First-principles data

Within TPSSh, Rb2SbSeCl5 in I4mm, tetragonal is found to have a unit cell volume (18 atoms) of 594.5 Å³. Within PET-OMAD-S (machine-learned potential), hcp ruthenium is found to have a conventional cell volume of 26.62 Å³ and a number of atoms in the cell of 2. Within HSE06+D3(BJ), TeS2 in C2 is found to have a volume of the unit cell (6 atoms) of 151.3 Å³. AlYF6 in Fm-3m, cubic was studied in revTPSS, where its unit-cell volume equals 510.3 Å³ and its number of formula units Z equals 4. Within r2SCAN+rVV10, Bi2Pb2Po2S3 in P-3m1, trigonal is found to have a volume of the unit cell of 270.4 Å³, a number of atoms in the cell of 9 and a volume per atom of 30.04 Å³. Within GGA-PBEsol, mercury selenide (HgSe) in P4_2/mnm, tetragonal is found to have a unit-cell volume (8 atoms) of 244.0 Å³ and a volume per atom of 30.49 Å³. Within WC, TiIrP in F-43m is found to have a unit cell volume (Z = 4) of 190.6 Å³ and a volume per atom of 15.88 Å³. CsCl-type AgLi was studied in PW91, where its conventional cell volume (Z = 1) equals 31.92 Å³ and its volume per atom equals 15.96 Å³. AgCs2As in Cmcm, orthorhombic was studied in GGA-PBEsol, where its volume of the unit cell (16 atoms) equals 560.5 Å³ and its volume per atom equals 35.03 Å³. Within BEEF-vdW, Ag2PdY3 in P4/mmm, tetragonal is found to have a unit-cell volume of 142.1 Å³ and a number of formula units Z of 1. Within rVV10, P2SSe2 in C2/m, monoclinic is found to have a volume of the conventional unit cell of 456.9 Å³, a number of atoms in the cell of 20 and a volume per atom of 22.84 Å³. Ir4Ru4LaSr2CsSi4As4 in P4mm, tetragonal was studied in r²SCAN, where its cell volume (Z = 1) equals 396.2 Å³. Within HSE, ordered Al1.5Ga0.5S1.5Se1.5 in R3, rhombohedral is found to have a conventional cell volume (hexagonal axes, 30 atoms) of 568.8 Å³ and a volume per atom of 18.96 Å³. CdMg2STe2 in C222 was studied in PET-OMAD-S (machine-learned potential), where its cell volume V (Z = 2) equals 316.7 Å³. Bi2AlLi3 in Ibam, orthorhombic was studied in r²SCAN, where its volume of the conventional unit cell (Z = 4) equals 558.7 Å³ and its volume per atom equals 23.28 Å³. Within r²SCAN, VCo2SiGe in Cmcm, orthorhombic is found to have a unit cell volume (Z = 4) of 263.6 Å³. Within HSE, ordered Cs0.5Rb0.5MgBi in P4mm, tetragonal is found to have a unit cell volume (6 atoms) of 225.9 Å³. Within PET-OMAD-S (machine-learned potential), Sn3NiBa in I4mm, tetragonal is found to have a cell volume V (10 atoms) of 248.4 Å³. Within r2SCAN+rVV10, Na2Sr2AsCl3 in R-3m is found to have a unit cell volume (hexagonal axes) of 637.9 Å³ and a number of atoms in the cell of 24. IrRuFeGe in P2_1/m, monoclinic was studied in r²SCAN, where its unit-cell volume (8 atoms) equals 108.1 Å³. hexagonal potassium antimonide was studied in r²SCAN, where its volume of the unit cell equals 344.4 Å³ and its number of atoms in the cell equals 8. Within r2SCANh, TaTi2O2N3 in Cmcm, orthorhombic is found to have a conventional cell volume (Z = 4) of 376.0 Å³. Within r²SCAN, AlRh5Ca2Si2 in P4/mbm, tetragonal is found to have a volume of the unit cell (20 atoms) of 314.4 Å³. Within r2SCAN50, 84R-silicon carbide in R3m, rhombohedral is found to have a volume of the conventional unit cell (hexagonal axes) of 1692 Å³, a number of atoms in the cell of 168 and a volume per atom of 10.07 Å³. Ga2Ba3O5Cl2 in I4/mmm, tetragonal was studied in r²SCAN, where its unit cell volume (24 atoms) equals 409.9 Å³. ZrRhAg2 in I4/mmm was studied in MS2, where its unit cell volume equals 133.6 Å³ and its number of formula units Z equals 2. Ca2NaSbO in P4/mmm, tetragonal was studied in SOGGA, where its unit cell volume equals 103.6 Å³ and its number of atoms in the cell equals 5. Within r²SCAN, InFeY3S7 in P6_3, hexagonal is found to have a unit cell volume (Z = 2) of 501.2 Å³ and a volume per atom of 20.88 Å³. Within r2SCAN+rVV10, carbonyl sulfide (COS) in R3m, rhombohedral is found to have a volume of the conventional unit cell (hexagonal axes) of 182.4 Å³ and a number of formula units Z of 3. Within GGA-PBEsol, In3AgAs2Se2 in P-4m2, tetragonal is found to have a volume of the conventional unit cell (8 atoms) of 222.5 Å³. LiSbSe2 in I4_1/amd, tetragonal was studied in r²SCAN, where its cell volume V equals 366.9 Å³ and its number of formula units Z equals 4. HfV2Co in Pmma was studied in r²SCAN, where its volume of the unit cell (16 atoms) equals 233.4 Å³.